First-principles data

We ran r2SCAN on CoNi3Si8 (space group Cmmm) and found that its unit-cell volume is 306.1 Å³ and its number of formula units Z is 2.
We ran r2SCAN on ScLa3N (space group No. 221) and found that its unit-cell volume is 138.9 Å³ and its number of formula units Z is 1.
We ran r2SCAN on GaZnNi (space group No. 131) and found that its unit-cell volume is 88.40 Å³ and its number of formula units Z is 2.
We ran PBE+SOC on Sn2GeSi (space group No. 156) and found that its unit-cell volume (8 atoms) is 235.3 Å³ and its volume per atom is 29.41 Å³.